DFT results

Within r2SCAN+U, Fe₃TcO₆ [R32, no. 155] is found to have a mass density of 5.71 g cm⁻³.
Within r2SCAN+rVV10, a-Nb₂O₅-TiO₂-Ta₂O₅ (molar ratio 26.5:52.9:20.6) (remark: a learned potential made the glass) is found to have a ρ of 5.13 g cm⁻³.
copper(II) chromate (CuCrO₄) [P1̄, no. 2] was studied in r2SCAN+U, where its mass density equals 3.98 g cm⁻³ and its formation energy ΔE_cp relative to the most competing phases equals -35 meV per atom.
Sr₂Cu₄Ga₃Ge [P4̄m2, no. 115] was studied in DFT-r2SCAN, where its mass density equals 6.31 g cm⁻³.
Bi3MnS6 [P21/m] was studied in DFT-r2SCAN, where its mass density equals 5.87 g cm⁻³.
TiSSe [P3̄m1, no. 164] was studied in r2SCAN+D3(BJ), where its mass density equals 4.293 g cm⁻³, its mean nearest-neighbor separation equals 2.456 angstrom, its length of lattice vector a equals 3.465 angstrom, its c equals 11.83 angstrom and its average Ti-site bond length (6 nearest neighbors) equals 2.481 angstrom.
Within DFT-r2SCAN, Mo₃Al₄Si₂ [C2, no. 5] is found to have a mass density of 5.75 g cm⁻³.
Within r2SCAN+U, Na₂PbNiO₄ [P2/m, no. 10] is found to have a mass density of 6.56 g cm⁻³ and a formation energy ΔE_cp relative to the most competing phases of 21 meV per atom.
Within DFT-r2SCAN, Co3B4 [Immm] is found to have a mass density of 6.86 g cm⁻³, a formation energy ΔE_cp relative to the most competing phases of 137 meV per atom, a cohesion energy of 5.64 eV atom⁻¹ and a density of states at the Fermi energy of 0.31 per eV per atom.
Na2Sr3LaCuZn4Si5 [R3m] was studied in r2SCAN+rVV10, where its mass density equals 4.23 g cm⁻³, its formation energy ΔE_cp relative to the most competing phases equals 45 meV per atom and its density of states at the Fermi energy equals 0.22 per eV per atom.
Within DFT-PBEsol, NaBi₂S₃F [P2₁/m, no. 11] is found to have a mass density of 5.890 g cm⁻³, a mean nearest-neighbor separation of 2.639 angstrom, a length of lattice vector a of 6.935 angstrom, a cell length b of 4.014 angstrom, a c of 11.63 angstrom and a β angle of the conventional unit cell of 104.3 °.
HfAs [Cmcm, no. 63] was studied in rev-vdW-DF2, where its mass density equals 10.95 g cm⁻³, its formation energy ΔE_cp relative to the most competing phases equals 62 meV per atom and its density of states at the Fermi energy equals 0.54 per eV per atom.
CaHo₂ZrN₄ [Fmm2, no. 42] was studied in DFT-r2SCAN, where its mass density equals 7.72 g cm⁻³ and its formation energy ΔE_cp relative to the most competing phases equals 33 meV per atom.
Within r2SCAN+U, AuGe7V16O48 [P-1] is found to have a mass density of 5.15 g cm⁻³ and a formation energy ΔE_cp relative to the most competing phases of 81 meV per atom.
a-Te₂₉Ge₂₈Se₂₇Sb₁₆ was studied in r2SCAN+rVV10 (remark: a learned potential made the glass), where its ρ equals 5.245 g cm⁻³, its modulus of elasticity equals 22.386 GPa, its average coordination number equals 2.797, its average nearest-neighbor bond length equals 2.644 angstrom and its formation energy E_f equals -0.057 eV atom⁻¹.
DyAl₃C₃ [P6̄m2, no. 187] was studied in r2SCAN+rVV10, where its mass density equals 5.36 g cm⁻³.
ScNb5Sn2 [P-4m2] was studied in DFT-PBEsol, where its mass density equals 8.30 g cm⁻³, its formation energy ΔE_cp relative to the most competing phases equals 101 meV per atom and its density of states at the Fermi energy equals 1.36 per eV per atom.
Ca₆TiO₈ [Fm3̄m, no. 225] was studied in r2SCAN+U, where its mass density equals 3.31 g cm⁻³ and its formation energy ΔE_cp relative to the most competing phases equals 12 meV per atom.
V₂Re₂S₃Te₅ [P3m1, no. 156] was studied in rVV10, where its mass density equals 7.240 g cm⁻³, its mean nearest-neighbor separation equals 2.602 angstrom, its length of lattice vector a equals 3.488 angstrom, its c equals 26.31 angstrom and its average V-site bond length (6 nearest neighbors) equals 2.639 angstrom.
Within DFT-r2SCAN, Cu₅Ge [R32, no. 155] is found to have a mass density of 9.00 g cm⁻³, a formation energy ΔE_cp relative to the most competing phases of 9 meV per atom, a cohesion energy of 3.88 eV atom⁻¹ and a density of states at the Fermi energy of 0.29 per eV per atom.
enargite-type Cu₃SbS₄ was studied in r2SCAN+rVV10, where its mass density equals 4.79 g cm⁻³, its formation energy ΔE_cp relative to the most competing phases equals 24 meV per atom, its cohesion energy equals 3.74 eV atom⁻¹ and its density of states at the Fermi energy equals 0.03 per eV per atom. Experimentally, Cu3SbS4 (famatinite, I-42m) has a density of 4.66 g/cm³.
Lu₄Cu₄Mn₃FeSc₄O₂₀ [Cm, no. 8] was studied in r2SCAN+U, where its mass density equals 6.17 g cm⁻³ and its formation energy ΔE_cp relative to the most competing phases equals 26 meV per atom.
HfV2H4 [I41/a] was studied in DFT-r2SCAN, where its mass density equals 8.33 g cm⁻³, its formation energy ΔE_cp relative to the most competing phases equals 38 meV per atom, its cohesion energy equals 3.93 eV atom⁻¹ and its density of states at the Fermi energy equals 0.44 per eV per atom.
NaH [Fm-3m] was studied in DFT-PBEsol, where its mass density equals 1.449 g cm⁻³, its mean nearest-neighbor separation equals 2.396 angstrom, its length of lattice vector a equals 4.792 angstrom and its average Na-site bond length (6 nearest neighbors) equals 2.396 angstrom. Experiment gives it a density of 1.38 g/cm³ (rock salt, direct determination) and a = 4.88 Å (rock salt, X-ray diffraction).